Calculated properties

Crystal	Space group	Functional	Result
cubic RhMnTiSi	No. 216	r2SCAN	electrons per atom (filled shells, Ti 3d) 2.9; band centre from the valence band top (filled shells, Ti 3d) -2.73 eV; electrons per atom (filled shells, Mn 3d) 6.2; band centre from the valence band top (filled shells, Mn 3d) -1.39 eV; electrons per atom (filled shells, Rh 4d) 8.3; band centre from the valence band top (filled shells, Rh 4d) -4.00 eV
VNiP2	Pnma	r2SCAN	electrons per atom (filled shells, V 3d) 4.2; band centre from the Fermi level (filled shells, V 3d) -2.70 eV; electrons per atom (filled shells, Ni 3d) 8.8; band centre from the Fermi level (filled shells, Ni 3d) -3.03 eV; electrons per atom (filled shells, P 3p) 3.6; band centre from the Fermi level (filled shells, P 3p) -4.98 eV
Sr3(SH)4S	P-3m1	r2SCAN+rVV10	electrons per atom (filled shells, H 1s) 0.6; band centre from the valence band top (filled shells, H 1s) -5.97 eV; electrons per atom (filled shells, S 3p) 5.1; band centre from the valence band top (filled shells, S 3p) -1.40 eV
elpasolite ScKRb2F6	No. 225	r2SCAN	electrons per atom (filled shells, F 2p) 5.7; band centre from the valence band top (filled shells, F 2p) -0.79 eV
cubic AlCuPdNi	No. 216	r2SCAN	electrons per atom (filled shells, Ni 3d) 9.0; band centre from the Fermi level (filled shells, Ni 3d) -1.75 eV; electrons per atom (filled shells, Pd 4d) 9.4; band centre from the Fermi level (filled shells, Pd 4d) -4.00 eV; electrons per atom (filled shells, Cu 3d) 9.7; band centre from the Fermi level (filled shells, Cu 3d) -2.88 eV
orthorhombic SnAuSr	No. 62	r2SCAN	electrons per atom (filled shells, Au 5d) 9.7; band centre from the Fermi level (filled shells, Au 5d) -4.70 eV; electrons per atom (filled shells, Sn 5s) 1.6; band centre from the Fermi level (filled shells, Sn 5s) -7.44 eV; electrons per atom (filled shells, Sn 5p) 3.5; band centre from the Fermi level (filled shells, Sn 5p) -2.42 eV
C17H11Cl3N2O3	P-1	r2SCAN+rVV10	electrons per atom (filled shells, C 2p) 2.6; band centre from the valence band top (filled shells, C 2p) -5.09 eV; electrons per atom (filled shells, H 1s) 0.7; band centre from the valence band top (filled shells, H 1s) -5.80 eV; electrons per atom (filled shells, O 2p) 4.6; band centre from the valence band top (filled shells, O 2p) -3.47 eV
rhombohedral Bi2SrO4	No. 166	r2SCAN+rVV10	electrons per atom (filled shells, Bi 6s) 1.6; band centre from the valence band top (filled shells, Bi 6s) -8.26 eV; electrons per atom (filled shells, Bi 6p) 1.5; band centre from the valence band top (filled shells, Bi 6p) -3.15 eV; electrons per atom (filled shells, O 2p) 5.0; band centre from the valence band top (filled shells, O 2p) -2.02 eV
triclinic HgRb2B9Se9	No. 2	r2SCAN	electrons per atom (filled shells, Rb 4p) 6.0; band centre from the valence band top (filled shells, Rb 4p) -10.67 eV; electrons per atom (filled shells, Hg 5d) 9.9; band centre from the valence band top (filled shells, Hg 5d) -6.24 eV; electrons per atom (filled shells, B 2p) 2.3; electrons per atom (filled shells, Se 4p) 4.4
SrMgAg4	F-43m	r2SCAN	electrons per atom (filled shells, Ag 4d) 9.9; band centre from the Fermi level (filled shells, Ag 4d) -4.87 eV
tetragonal PtIrCo	No. 107	r2SCAN	electrons per atom (filled shells, Co 3d) 7.6; band centre from the Fermi level (filled shells, Co 3d) -2.76 eV; electrons per atom (filled shells, Ir 5d) 8.0; band centre from the Fermi level (filled shells, Ir 5d) -3.40 eV; electrons per atom (filled shells, Pt 5d) 8.9; band centre from the Fermi level (filled shells, Pt 5d) -3.94 eV
trigonal GaBa3Sb2O9	No. 164	r2SCAN	electrons per atom (filled shells, Ba 5p) 5.9; band centre from the Fermi level (filled shells, Ba 5p) -13.06 eV; electrons per atom (filled shells, Ga 4s) 0.6; band centre from the Fermi level (filled shells, Ga 4s) -8.19 eV; electrons per atom (filled shells, Ga 4p) 0.7; band centre from the Fermi level (filled shells, Ga 4p) -6.44 eV
tetragonal In3Gd5	No. 140	r2SCAN	electrons per atom (filled shells, In 5p) 2.4; band centre from the Fermi level (filled shells, In 5p) -1.30 eV
Mg16CrAl12	R3m	r2SCAN	electrons per atom (filled shells, Cr 3d) 5.1; band centre from the Fermi level (filled shells, Cr 3d) -2.00 eV; electrons per atom (filled shells, Al 3p) 3.0; band centre from the Fermi level (filled shells, Al 3p) -3.23 eV
ZrRh6In5	Cmmm	r2SCAN	electrons per atom (filled shells, Zr 4d) 2.8; band centre from the Fermi level (filled shells, Zr 4d) -3.28 eV; electrons per atom (filled shells, Rh 4d) 8.5; band centre from the Fermi level (filled shells, Rh 4d) -2.65 eV; electrons per atom (filled shells, In 5s) 1.0; band centre from the Fermi level (filled shells, In 5s) -6.97 eV
rhombohedral CdMg3Sr2	No. 166	r2SCAN	electrons per atom (filled shells, Cd 4d) 10; band centre from the Fermi level (filled shells, Cd 4d) -8.83 eV